formula; symmetry; case; method; remark; result
Au1 Rb1 Te1; Pmma; -; r2SCAN+SOC; The undoped crystal's own electrons and holes change the coefficient by 10 μV/K or more up to 10¹⁸ per cm³ at 900 K, and the second set's often at heavier doping and lower temperature too. Those values hang on the gap, and on giving electrons and holes the same relaxation time. r2SCAN usually makes a gap too narrow. HSE06 gives these bands a gap of 1.40 eV; "Seebeck coefficient α at 600 K without doping -123 μV/K; Seebeck coefficient α at 900 K without doping -109 μV/K"
La1 Rb3 Sc2 Se6; C2/m; -; r2SCAN+rVV10; -; "average Bader volume of Rb 28.0 Å3; average Bader volume of La 21.8 Å3; average Bader volume of Sc 11.2 Å3; average Bader volume of Se 37.3 Å3"
Ag1 Al1 La1 Zn1; F-43m; -; r2SCAN; -; "volume-normalised absorption cross-section of a small spherical particle in water over 400–700 nm 19 μm²/μm³; volume-normalised absorption cross-section of a small spherical particle in water over 700–1350 nm 3.7 μm²/μm³"
Al1 La5; C2/m; -; r2SCAN; -; "elastic tensor component C44 24.3 GPa; elastic tensor component C55 16.4 GPa; elastic tensor component C66 22.0 GPa; elastic tensor component C15 -5.4 GPa; elastic tensor component C25 -3.0 GPa; elastic tensor component C35 7.5 GPa"
K4Pa3UTe8; R-3m; -; r2SCAN+rVV10; -; "5f orbital population per U atom (occupied states) 3.1; occupied U 5f band centre relative to EF -0.93 eV; 5s orbital population per Te atom (occupied states) 1.7; occupied Te 5s band centre relative to EF -11.63 eV; 5p orbital population per Te atom (occupied states) 4.6; occupied Te 5p band centre relative to EF -3.28 eV"
S6 Se4 Sn3 V2; P3m1; +3% uniaxial strain along [11-20]; rev-vdW-DF2; -; volume per atom 22.3 Å³/atom
Zn2In2O5; R3m; -; r2SCAN; -; average electron effective mass 0.20 m0
Al4 Ca1 Ir1 Si2; P4/mmm; -; PBEsol; -; "DOS near EF (about ±0.2 eV) 0.203 states/eV per atom; Voigt–Reuss–Hill shear modulus 52.67 GPa; aggregate Young's modulus Y (VRH) 134.3 GPa; elastic modulus C11 161.0 GPa; elastic modulus C12 65.43 GPa; elastic modulus C13 67.28 GPa"
Mo1 S2; P-6m2; -; r2SCAN+rVV10; -; theoretical band-gap energy 1.34 eV
C10H8FNO2S; P-1; -; r2SCAN+rVV10 shifted to the HSE06 gap; -; "direct absorption onset at α = 1 μm⁻¹ 5.15 eV; theoretical energy difference ΔE (absorption onset minus band gap) 0.06 eV; direct absorption onset at α = 10 μm⁻¹ 5.16 eV; α_dir(589 nm) 0.00 per μm; ideal solar cell efficiency η (thickness L = 0.5 μm, direct absorption) 0.0 %"
As3 Hf2 K1 O12; R-3c; -; r2SCAN; -; "shear modulus 41.2 GPa; Young modulus 109 GPa; Poisson's ratio (μ) 0.33; crystallographic density Dx 4.65 g/cm³; bulk modulus 106 GPa; universal anisotropy factor AU 0.78"
Mn1 Ti2; I4/mmm; -; r2SCAN; -; shear modulus 39 GPa
Pt2 Sr1 Zn2; P4/nmm; -; r2SCAN; -; DOS at EF with SOC 0.23 per eV per atom
C7HClKNO4; P21/c; -; HSE06; -; "theoretical minimum direct energy gap 2.47 eV; bandgap calculated with spin–orbit coupling (SOC) 2.47 eV"
Au2 Li2 Ni1; P4/mmm; 1 + 1 superlattice; r2SCAN; doubtful: the average over energy may be far from the value at the Fermi level itself, and can even change the other way; DOS near EF (about ±0.4 eV) 0.506 states/eV per atom
S1 Ti1; P6_3/mmc; Fe substituting for Ti, 1 in 18; PBEsol+DMFT; -; "maximum dynamically screened moment of a d shell in the paramagnetic state 2.450 μB; largest equal-time local magnetic moment of any d shell 2.670 μB"
In2Al2NP3; Amm2; -; GFN1-xTB (tight binding); -; volume per atom 21.4 Å³/atom
Al1 Ge1 Ti1; P-62m; -; PET-OMat-S (machine-learned potential); -; "elastic modulus C44 31.56 GPa; Poisson's ratio (Hill) 0.372; vL (polycrystal) 5.488 km s⁻¹; polycrystalline transverse sound velocity 2.475 km s⁻¹; ΘD (elastic) 328.9 K"
Ba1 In2 Mg6; P4/mmm; -; r2SCAN; -; "spectral width of the hyperbolic regime 0.00 eV; mean interband ε″ (800–2500 nm) 41"
Fe2 Mg1 Zr2; P4/mbm; -; r2SCAN; -; "largest site-resolved magnetic moment 2.43 μB; volume magnetization μ0M 0.44 T; abs((N_↑ − N_↓)/(N_↑ + N_↓)) at EF 2 %; energy advantage of parallel spin alignment over the best alternative arrangement 41 meV per magnetic atom"
Dy4 Sn1 Te3; R-3m; -; r2SCAN+rVV10; -; "width of the photon-energy range with indefinite permittivity 0.08 eV; CIELAB chroma 3; perceptual lightness L* 65; a* value -2; yellowness (b*) 2; minimum ħω_p over polarizations 2.93 eV"
Ce1 I4 K1; C2/m; -; r2SCAN+rVV10; -; "energy above the hull (EAH) 65 meV/atom; cohesive energy 3.47 eV/atom; crystallographic density Dx 4.12 g/cm³; heat of formation with spin-orbit effects included -1.608 eV/atom"
Pd1 Pt1 Y1 Zr1; F-43m; -; PBEsol+DMFT; -; "maximum dynamically screened moment of a d shell in the paramagnetic state 0.000 μB; largest equal-time local magnetic moment of any d shell 0.759 μB; QP mass enhancement 1.004"
RbLiSe; P4/nmm; +2.4% uniaxial strain along [100]; rev-vdW-DF2; -; volume per atom 27.1 Å³/atom
C4 La1 Sr1; Imma; -; r2SCAN; -; "ΔR between polarizations at 633 nm 66 points; ⟨ε2^inter⟩ (λ = 800–2500 nm) 4.8; average 700–1350 nm optical absorption per particle volume for a small spherical nanoparticle in water 42.1 μm² per μm³; average 400–700 nm optical absorption per particle volume for a small spherical nanoparticle in water 11.5 μm² per μm³"
Y4RuZn; C2/c; -; r2SCAN; -; "Vzz(Ru) 13.2 ×10²¹ V/m²; ηQ(Ru) 0.36; absolute value of the nuclear quadrupole coupling constant of ruthenium 147 MHz; highest NQR transition frequency for Ru 43.0 MHz; Vzz(Zn) 2.81 ×10²¹ V/m²; ηQ(Zn) 0.38"
perovskite-type SmRh3B; -; (110) facet, terminated by a half layer of Rh, with SmRhB beneath; r2SCAN; -; surface energy 2.13 J m⁻²
4H-GaSe; -; Se vacancy, site 2b at 1/3 2/3 0.61; r2SCAN+rVV10 with HSE06 band edges; -; spectral width of the emission at T = 300 K (h⁺ capture, initial q = -1) 0.34 eV
α-TiNBr; Pmmn; S on N's site; r2SCAN+rVV10 with HSE06 band edges; further charges may be stable; (+1/0) defect level below the bottom of the conduction band 0.01 eV
N5 Sc4 Y1; I4/m; -; LC-ωPBE; -; theoretical band-gap energy 5.58 eV
Hf9 Se1 W4; P6_3/mmc; -; HSE06; -; theoretical band-gap energy 0.00 eV
Cmc2_1 K2Se3 (100) deposited on F-43m InP (110); -; -; r2SCAN+rVV10 with HSE06 band edges; -; "valence band offset (K2Se3 relative to InP) -0.0710 eV; conduction band offset (K2Se3 relative to InP) 0.0305 eV"